Calculated properties

orthorhombic BaSr₂Ga₂Si₂ in Immm by r²SCAN -> K0 46 GPa